{"compound": "VW", "space_group": "Cmmm", "system": "(041) surface", "method": "PBEsol", "work function [eV]": 4.0}
{"compound": "Ba5In2Bi6", "space_group": "Pbam", "system": "(110) surface", "method": "r²SCAN+rVV10", "work function [eV]": 3.5}